formula; space group; method; result
BaAs2Te2S2; P-1; r²SCANh; "cell volume V 453.0 Å³; number of formula units Z 2; volume per atom 32.36 Å³"
NbMoO5(OH); Pc; DFT (r2SCAN); cell volume V (18 atoms) 220.1 Å³
BaNiZnCl6; P312; DFT (r2SCAN); cell volume V (Z = 1) 234.1 Å³
Be3Bi2P4; P1; r²SCAN+rVV10; "cell volume V 1449 Å³; number of formula units Z 8"
CdAl2S4; P-42m; HSE03; "cell volume V (Z = 1) 158.7 Å³; volume per atom 22.67 Å³"
spinel MnTi2O4; -; DFT-PBE; "cell volume V 630.6 Å³; number of formula units Z 8"
SrCe2O4; Cmcm; DFT (r2SCAN); cell volume V (28 atoms) 466.8 Å³
MgZn2SSe2; P3m1; r²SCAN0; "cell volume V (6 atoms) 109.5 Å³; volume per atom 18.25 Å³"
Al4P3As; Amm2; DFT-PBE; "cell volume V 343.9 Å³; number of formula units Z 2; volume per atom 21.50 Å³"
AuScO2; R-3m; DFT-PBEsol; "cell volume V (hexagonal axes) 163.2 Å³; number of atoms in the cell 12"
ZnAs4; P21/c; DFT-PBEsol; "cell volume V 213.6 Å³; number of formula units Z 2; volume per atom 21.36 Å³"
ordered Ga0.5Al0.5P; C2/m; GFN1-xTB (tight binding); "cell volume V 369.6 Å³; number of atoms in the cell 16"
ordered MnFe2Al0.5In2.5; I4/mmm; MACE-MPA-0 (machine-learned potential); "cell volume V 391.8 Å³; number of atoms in the cell 24"
RbNaH2I4; I222; optB88-vdW; "cell volume V 560.8 Å³; number of formula units Z 2"
spinel CdAl2O4; -; SCAN; "cell volume V (56 atoms) 586.5 Å³; volume per atom 10.47 Å³"
TiNi3Si2; P-6m2; DFT (r2SCAN); "cell volume V 72.34 Å³; number of atoms in the cell 6"
La3Ni2Au2; C2/m; DFT-PBEsol; "cell volume V 321.9 Å³; number of atoms in the cell 14; volume per atom 23.00 Å³"
kesterite Cu2CdSnSe4; -; hybrid DFT (HSE06); "cell volume V 398.2 Å³; number of formula units Z 2"
Rb3AuGe4; Pmmn; DFT (r2SCAN); cell volume V (16 atoms) 532.6 Å³
Ru5Ir; Cm; DFT (r2SCAN); cell volume V (Z = 2) 163.2 Å³
Cd3PbSe2Te2; Fmm2; DFT (r2SCAN); "cell volume V 1093 Å³; number of formula units Z 4; volume per atom 34.17 Å³"
BaPt3Ag2; P6/mmm; HSEsol; cell volume V (6 atoms) 117.6 Å³
CaNiZnAl2; I4mm; rVV10+U; cell volume V (10 atoms) 183.7 Å³
ordered CdSn0.5Si0.5AsSb; P1; DFT (r2SCAN); "cell volume V (8 atoms) 234.1 Å³; volume per atom 29.26 Å³"
Ra2CdSeO6; Fm-3m; hybrid DFT (HSE06); "cell volume V 566.5 Å³; number of atoms in the cell 40"
Zr2TiN3; C2/m; PET-MAD-S 1.6 (machine-learned potential); "cell volume V (12 atoms) 135.5 Å³; volume per atom 11.29 Å³"
In2Ga2N3As; P3m1; DFT-PBEsol; "cell volume V (8 atoms) 127.7 Å³; volume per atom 15.97 Å³"
HfC; P63mc; CHGNet 0.3.0 (machine-learned potential); "cell volume V 115.2 Å³; number of atoms in the cell 8"
NaPS3; P21; hybrid DFT (HSE06); "cell volume V 247.0 Å³; number of formula units Z 2"
Mn2GaN4; Fd-3m; DFT (r2SCAN); "cell volume V 547.7 Å³; number of formula units Z 8"
HfFeAs2; P4/nmm; r²SCAN+rVV10; "cell volume V (Z = 2) 131.2 Å³; volume per atom 16.40 Å³"
Ca2Pb3O8; C2/m; DFT (r2SCAN); cell volume V (Z = 2) 396.6 Å³